Calculated properties

According to r2SCAN+U, FePaO$_{4}$ in #109 has a largest atomic moment of 4.00 μB, a magnetisation of 0.00 T and a lead of parallel spins over the best other order of -91 meV per magnetic atom.
At the GGA-PBEsol level, ScSi$_{2}$TaO$_{8}$ in #119 (ε$_{biax}$ = -0.75% in the (110) plane) shows a volume of 10.3 Å³ per atom.
According to r²SCAN, LaNi4Rh in Cmmm has a volume of 14.7 Å³ per atom.
According to Boltzmann equation in PET-MAD, on a structure that the potential relaxed and DFT didn't, dirubidium selenide (Rb$_{2}$Se) in #62 (temperature: 300) has a mean lattice thermal conductivity at 300 K by the Boltzmann equation in a learned potential of 0.54 W/(m K), a lattice thermal conductivity in its best direction at 300 K by the Boltzmann equation in a learned potential of 0.61 W/(m K), a lattice thermal conductivity in its worst direction at 300 K by the Boltzmann equation in a learned potential of 0.51 W/(m K), a ratio of the best direction's lattice thermal conductivity to the worst's at 300 K by the Boltzmann equation in a learned potential of 1.19, a mean lattice thermal conductivity with one isotope of each element at 300 K by the Boltzmann equation in a learned potential of 0.54 W/(m K) and a mean width of the phonons, as a share of their frequency, at 300 K by the Boltzmann equation in a learned potential of 6.5 %.